Calculated properties

compound; symmetry; case; method; remark; conduction-band effective mass [m_0]
Cu2SiTe3; Fdd2; -; r²SCAN+rVV10; -; 0.37
K3Rh2IrSe6; C2/m; -; r2SCAN; -; 0.40
K2SBrCl5; I4mm; -; WC; -; 0.45
SrSn3Ti4O12; Amm2; -0.5% uniaxial strain parallel to [010]; r2SCAN; doubtful; 1.32
Na3Tl3CrBr8; C2/m; -; r²SCAN+U+rVV10; -; 3.20
PaMoO5; C2/c; -; r2SCAN; -; 4.40
C14H14S2; P21/c; -; r²SCAN+rVV10; -; 3.50
NaRhS2; P-3m1; -; r2SCAN; -; 0.40
SrPb3S4; Pm-3m; -; PBEsol; -; 0.12
TlNi(CO3)2; R-3; -; r²SCAN+U; -; 2.80
Rb2Hg2CrBr4; I4/mmm; -; r²SCAN+rVV10; -; 4.50
α-tellurium(IV) oxide; -; +3% biaxial strain parallel to (001), zero out-of-plane strain; r2SCAN; -; 0.94
KPbCr2F9; Pnma; -; r²SCAN+U; -; 4.40
Ca2WO5; C2; -; r2SCAN; -; 3.40
UWO5; P2221; -; r²SCAN+U; -; 10.00
MgAg2SiSe2S2; Pc; -; AM05; -; 0.18
strontium trisulfide; Pc; -; r²SCAN+D3(BJ)-ATM; -; 0.89
Cs3Dy2YTe6; C2/m; -; r²SCAN+rVV10; -; 0.45
K2PbUTe4; P2/m; -; r²SCAN+rVV10; -; 6.90
Sr2LuO3F; P4/nmm; -; r2SCAN; -; 0.44
AgCuIn2S4; I-42m; -; HISS; -; 0.18
Sn3HfO8; C222; -; BLYP; -; 0.33
Hg2SiTe4; I-42m; -; vdW-DF2; -; 0.09
SrGaTaO5; C2/c; -; PBEsol; -; 0.66
Mn3Fe5O12; P1; -; r²SCAN+U; -; 19.00
Cs4TlMn3Br12; Im-3m; -; r²SCAN+U+rVV10; -; 0.29
Cs2ZrAs2O6; P-3m1; -; r2SCAN; -; 1.30
Cs3PrAc2O6; C2/m; -; r2SCAN; -; 0.54
Cs2InBiI6; R3; [1-100]–[0001] shear strain: +2.25%; r2SCAN; doubtful: the cells may differ in a second way, such as a distortion that only some of them made, so their differences needn't come from the stated change; 0.11
MgZn2S2Te; Imm2; -; r2SCAN; -; 0.20
PuICl2; Cmcm; -; r²SCAN+rVV10; -; 7.40
cesium hexaiodoplatinate; Fm-3m; -; r²SCAN+rVV10; -; 0.37